Calculated properties

formula	space group	case	theory	cubic forces at classical thermal displacements percent of harmonic	four phonon percent of heat carrying phonons scattering	tunnelling percent of conductivity
MnV2Se4S2	R3m, no. 160	absolute temperature 600 K	r2SCAN+rVV10	24	9	1
Ca4Hf4O11	Pm, no. 6	absolute temperature 600 K	DFT (r2SCAN)	22	20	38